ZrSi2O6 (#162) was studied in rigid-ion Morse (force field), where its lowest Γ-point phonon frequency excluding acoustic modes (imaginary reported as negative) equals 191.5 1/cm. Within DFT-HSE06, ZnAl3 (#12) is found to have a lowest Γ-point phonon frequency excluding acoustic modes (imaginary reported as negative) of 95.08 1/cm. Within HSE06+D3(BJ), InGa3Te2Se2 (R3m) (+1% biaxial strain in the (0001) plane, other dimensions held) is found to have a lowest Γ-point phonon frequency excluding acoustic modes (imaginary reported as negative) of 22.76 1/cm. Be4Se3O (#38) was studied in MACE-MPA-0 (machine-learned potential), where its lowest Γ-point phonon frequency excluding acoustic modes (imaginary reported as negative) equals -461.7 1/cm.